Compound; Space group; Case; Theory; Remark; Result
Ca2Pd3Au4; Fmmm; -; r²SCAN; -; "energy above hull 0.0 meV/atom; cohesive energy 3.98 eV/atom; states at Fermi level 0.29 per eV per atom; unenhanced Sommerfeld coefficient 6.12 mJ/(mol K²); density 11.58 g/cm³; formation energy with spin-orbit coupling -0.621 eV/atom"
cubic EuRh₃C; Pm3̄m, #221; -; r²SCAN; -; "energy above hull 24 meV/atom; cohesive energy 5.50 eV/atom; states at Fermi level 1.37 per eV per atom; unenhanced Sommerfeld coefficient 16.20 mJ/(mol K²); density 10.71 g/cm³"
hexagonal TbAgPb; P6₃mc, #186; -; r²SCAN; 4f levels left out; "energy above hull 0.0 meV/atom; states at Fermi level 0.13 per eV per atom; unenhanced Sommerfeld coefficient 0.90 mJ/(mol K²); density 10.58 g/cm³; formation energy with spin-orbit coupling -0.537 eV/atom"
Y2CoIrZn; Imm2; -; r²SCAN; -; "energy above hull 43 meV/atom; cohesive energy 4.84 eV/atom; states at Fermi level 0.45 per eV per atom; unenhanced Sommerfeld coefficient 5.35 mJ/(mol K²); density 8.49 g/cm³; formation energy with spin-orbit coupling -0.520 eV/atom"
rhombohedral Ca₃IrO₆; R3̄, #148; -; r²SCAN; -; "vibrational entropy (50 K) 10 J/(mol K); vibrational entropy (100 K) 41 J/(mol K); vibrational entropy (200 K) 121 J/(mol K); vibrational entropy (298 K) 192 J/(mol K); vibrational entropy (600 K) 344 J/(mol K); vibrational entropy (1000 K) 466 J/(mol K)"
cubic ScMgCo₄; F4̄3m, #216; -; r²SCAN; -; "energy above hull 0.0 meV/atom; cohesive energy 4.27 eV/atom; states at Fermi level 1.03 per eV per atom; unenhanced Sommerfeld coefficient 14.52 mJ/(mol K²); density 6.27 g/cm³"
hexagonal YPdBi; P6₃mc, #186; -; r²SCAN; -; "energy above hull 91 meV/atom; cohesive energy 4.46 eV/atom; states at Fermi level 0.08 per eV per atom; unenhanced Sommerfeld coefficient 0.54 mJ/(mol K²); density 9.34 g/cm³; formation energy with spin-orbit coupling -0.924 eV/atom"
monoclinic Pd₃Sb₄; C2/m, #12; pressurized to 7.5 GPa; PBEsol+DMFT; -; electronic heat capacity coefficient γ 6.328 mJ/(mol K²)
rhombohedral Sc₄RhCo₂Hg; R3̄m, #166; ε_biax = -2.4% in the (0001) plane; PBEsol+DMFT; -; electronic heat capacity coefficient γ 16.288 mJ/(mol K²)
cubic ordered W₀.₂₅Mo₀.₇₅; Fm3̄m, #225; -; r²SCAN; -; "volume at 300 K 15.79 Å³/atom; density at 300 K 12.40 g/cm³; static bulk modulus 284 GPa; bulk modulus at 0 K 281 GPa; bulk modulus at 300 K 279 GPa; heat capacity at constant pressure at 300 K 23.7 J/(mol K)"
triclinic Ba₅Sr₄Ca₃; P1̄, #2; -; r²SCAN; -; "energy above hull 20 meV/atom; cohesive energy 1.96 eV/atom; states at Fermi level 0.66 per eV per atom; unenhanced Sommerfeld coefficient 18.7 mJ/(mol K²); density 2.79 g/cm³"
monoclinic Cu₂Sb₂S₅; C2/m, #12; -; r2SCAN+rVV10; -; "energy above hull 103 meV/atom; cohesive energy 3.46 eV/atom; states at Fermi level 0.55 per eV per atom; unenhanced Sommerfeld coefficient 11.70 mJ/(mol K²); density 4.53 g/cm³; formation energy with spin-orbit coupling -0.207 eV/atom"